DFT results

[r²SCAN] Sr2AgAu in Amm2: shear modulus μ = 16.9 GPa, Young's modulus of elasticity = 43.9 GPa, Poisson's ratio = 0.30, volumetric mass density = 6.55 g/cm3, bulk modulus B = 36.2 GPa, universal anisotropy index (5G_V/GR + KV/KR − 6) = 0.19
[r²SCAN] NiRh2Pt6 in C2/m: shear modulus μ = 94.6 GPa, Young's modulus of elasticity = 252 GPa, Poisson's ratio = 0.33, volumetric mass density = 18.2 g/cm3, bulk modulus B = 248 GPa, universal anisotropy index (5G_V/GR + KV/KR − 6) = 0.33
[r²SCAN] MnCo in Pm-3m: shear modulus μ = 119 GPa, Young's modulus of elasticity = 299 GPa
[r²SCAN] Mg3Rh2 in I4/mmm: shear modulus μ = 48.5 GPa, Young's modulus of elasticity = 123 GPa, Poisson's ratio = 0.27, volumetric mass density = 5.81 g/cm3, bulk modulus B = 81.4 GPa, universal anisotropy index (5G_V/GR + KV/KR − 6) = 1.5
[r²SCAN] ScIr3B3 in P63/m: shear modulus μ = 76.6 GPa, Young's modulus of elasticity = 202 GPa, Poisson's ratio = 0.32, volumetric mass density = 12.7 g/cm3, bulk modulus B = 179 GPa, universal anisotropy index (5G_V/GR + KV/KR − 6) = 0.38
[r²SCAN] HoIn3 in Pm-3m: shear modulus μ = 27 GPa, Young's modulus of elasticity = 71 GPa
[r²SCAN+U] SrV6O11 in Cc: shear modulus μ = 86.3 GPa, Young's modulus of elasticity = 225 GPa, Poisson's ratio = 0.30, volumetric mass density = 4.95 g/cm3, bulk modulus B = 191 GPa, universal anisotropy index (5G_V/GR + KV/KR − 6) = 0.13
[r²SCAN+U] SrZnCoF6 in P-31c: shear modulus μ = 26.1 GPa, Young's modulus of elasticity = 70.1 GPa, Poisson's ratio = 0.34, volumetric mass density = 4.22 g/cm3, bulk modulus B = 73.9 GPa, universal anisotropy index (5G_V/GR + KV/KR − 6) = 1.3
[r²SCAN+U] MnSO4 in Pnma: shear modulus μ = 35.0 GPa, Young's modulus of elasticity = 90.0 GPa, Poisson's ratio = 0.28, volumetric mass density = 3.36 g/cm3, bulk modulus B = 66.6 GPa, universal anisotropy index (5G_V/GR + KV/KR − 6) = 0.26 [experiment: MnSO4 (α, Cmcm): density 3.47 g/cm³ (X-ray density, from lattice constants)]
[r²SCAN] glaserite K3Na(SO4)2: shear modulus μ = 23 GPa, Young's modulus of elasticity = 58 GPa
[r²SCAN+rVV10] Ra2NCl in R-3m: shear modulus μ = 18.4 GPa, Young's modulus of elasticity = 48.2 GPa, Poisson's ratio = 0.31, volumetric mass density = 6.95 g/cm3, bulk modulus B = 41.8 GPa, universal anisotropy index (5G_V/GR + KV/KR − 6) = 1.2
[r²SCAN] LiTbGe in P-62m: shear modulus μ = 50.8 GPa, Young's modulus of elasticity = 120 GPa, Poisson's ratio = 0.19, volumetric mass density = 6.43 g/cm3, bulk modulus B = 63.5 GPa, universal anisotropy index (5G_V/GR + KV/KR − 6) = 0.24
[r²SCAN+rVV10] Cs3Nb2Cl9 in P63/mmc: shear modulus μ = 9.7 GPa, Young's modulus of elasticity = 24.4 GPa, Poisson's ratio = 0.26, volumetric mass density = 3.71 g/cm3, bulk modulus B = 17.1 GPa, universal anisotropy index (5G_V/GR + KV/KR − 6) = 0.09
[r²SCAN] Hf4ZrC4 in I4/m: shear modulus μ = 153 GPa, Young's modulus of elasticity = 366 GPa
[r²SCAN+rVV10] Rb6Sn5I6F10 in C2/m: shear modulus μ = 7.2 GPa, Young's modulus of elasticity = 19.2 GPa, Poisson's ratio = 0.33, volumetric mass density = 4.46 g/cm3, bulk modulus B = 18.0 GPa, universal anisotropy index (5G_V/GR + KV/KR − 6) = 3.0
[r²SCAN] ErAgW2O8 in C2/m: shear modulus μ = 45.6 GPa, Young's modulus of elasticity = 122 GPa, Poisson's ratio = 0.33, volumetric mass density = 8.54 g/cm3, bulk modulus B = 120 GPa, universal anisotropy index (5G_V/GR + KV/KR − 6) = 0.46
[r²SCAN] Sr2SnMoO6 in P21/c: shear modulus μ = 73.4 GPa, Young's modulus of elasticity = 192 GPa, Poisson's ratio = 0.31, volumetric mass density = 6.17 g/cm3, bulk modulus B = 169 GPa, universal anisotropy index (5G_V/GR + KV/KR − 6) = 0.14
[r²SCAN] Mo2CuIn8 in P4/mmm: shear modulus μ = 52 GPa, Young's modulus of elasticity = 130 GPa
[r²SCAN] PtAuF6 in P-1: shear modulus μ = 12.0 GPa, Young's modulus of elasticity = 32.5 GPa, Poisson's ratio = 0.35, volumetric mass density = 7.55 g/cm3, bulk modulus B = 33.6 GPa, universal anisotropy index (5G_V/GR + KV/KR − 6) = 7.0
[r²SCAN] HfB in Cmcm: shear modulus μ = 176 GPa, Young's modulus of elasticity = 410 GPa
[r²SCAN] GaSiO3 in P-31m: shear modulus μ = 79.6 GPa, Young's modulus of elasticity = 205 GPa, Poisson's ratio = 0.28, volumetric mass density = 4.24 g/cm3, bulk modulus B = 152 GPa, universal anisotropy index (5G_V/GR + KV/KR − 6) = 2.0
[r²SCAN] CuAu-ordered Ga2AsP: shear modulus μ = 52.6 GPa, Young's modulus of elasticity = 130 GPa, Poisson's ratio = 0.23, volumetric mass density = 4.75 g/cm3, bulk modulus B = 79.9 GPa, universal anisotropy index (5G_V/GR + KV/KR − 6) = 0.42
[r²SCAN+rVV10] PbPr2S4 in I-42d: shear modulus μ = 37 GPa, Young's modulus of elasticity = 95 GPa
[r²SCAN] Cu2AsS3 in Cc: shear modulus μ = 16.7 GPa, Young's modulus of elasticity = 45.7 GPa, Poisson's ratio = 0.37, volumetric mass density = 4.41 g/cm3, bulk modulus B = 52.3 GPa, universal anisotropy index (5G_V/GR + KV/KR − 6) = 4.3